[r2SCAN] ZrN (zirconium nitride) in P63/mmc: unit cell volume = 48.28 Å³, number of formula units Z = 2